First-principles data

| Formula | Symmetry | Theory | Result |
|---|---|---|---|
| Mo₂WO₉ | Cmmm, no. 65 | r²SCAN | unit cell volume 357.5 Å³; number of atoms in the cell 24 |
| Mg₂Hg₅STe₆ | R3m, no. 160 | GGA-PBEsol | unit cell volume (hexagonal axes) 1373 Å³; number of formula units Z 3 |
| GdMo2SiC | Cmcm | r²SCAN | unit cell volume (Z = 4) 326.2 Å³; volume per atom 16.31 Å³ |
| TaRhNi₄ | F4̄3m, no. 216 | PET-OMat-S (machine-learned potential) | unit cell volume (Z = 4) 293.3 Å³ |
| Lu₂CI | I4₁/amd, no. 141 | r²SCAN | unit cell volume (16 atoms) 346.1 Å³ |
| NbO₂I | P4mm, no. 99 | r2SCAN+rVV10 | unit cell volume 87.84 Å³; number of formula units Z 1 |
| LiCaAlF6 | P-31c | LDA+U | unit cell volume (18 atoms) 197.6 Å³ |
| Hg₂TaBr₆ | P1̄, no. 2 | r2SCAN+rVV10 | unit cell volume (18 atoms) 538.6 Å³; volume per atom 29.92 Å³ |
| LaScN₂ | P3m1, no. 156 | GGA-PBEsol | unit cell volume 172.8 Å³; number of formula units Z 3 |
| Ba₃Sr₃Zn₂ | Immm, no. 71 | PET-MAD-S 1.6 (machine-learned potential) | unit cell volume 712.1 Å³; number of formula units Z 2 |
| La₄BiSb | I4mm, no. 107 | SevenNet-0 (machine-learned potential) | unit cell volume (12 atoms) 403.8 Å³ |
| ZrCuSiAs | P4/nmm, no. 129 | GGA-PBEsol | unit cell volume (Z = 2) 125.9 Å³ |
| Ni4SiGeO8 | F-43m | rigid-ion Morse (force field) | unit cell volume 549.7 Å³; number of formula units Z 4 |
| Hf₄NiSi | I422, no. 97 | r²SCAN | unit cell volume (Z = 2) 219.0 Å³; volume per atom 18.25 Å³ |
| Ba₂Pb | Pnma, no. 62 | PET-OMat-S (machine-learned potential) | unit cell volume 555.9 Å³; number of formula units Z 4; volume per atom 46.32 Å³ |
| GaAlB₂N₄ | Amm2, no. 38 | HSE | unit cell volume 130.6 Å³; number of formula units Z 2 |
| RbCu₃SSe | P3m1, no. 156 | PET-OMAD-S (machine-learned potential) | unit cell volume 152.4 Å³; number of formula units Z 1 |
| AlGa₂N₃ | Fmm2, no. 42 | r2SCAN+rVV10 | unit cell volume (Z = 4) 297.7 Å³ |
| NbTiSi | P6̄2m, no. 189 | HISS | unit cell volume 139.7 Å³; number of formula units Z 3 |
| willemite-II Si3N4 | I-43d | rev-vdW-DF2 | unit cell volume (Z = 4) 272.9 Å³ |
| Mo₂FePt | Pmmm, no. 47 | r²SCAN | unit cell volume (4 atoms) 57.72 Å³; volume per atom 14.43 Å³ |
| B2 CoGa | - | LAK | unit cell volume (Z = 1) 24.01 Å³; volume per atom 12.01 Å³ |
| Be₃MnO₄ | P4̄3m, no. 215 | r2SCAN+U | unit cell volume (8 atoms) 67.04 Å³ |
| Mg₃CdTe₄ | P4̄m2, no. 115 | HSE | unit cell volume (8 atoms) 273.2 Å³; volume per atom 34.15 Å³ |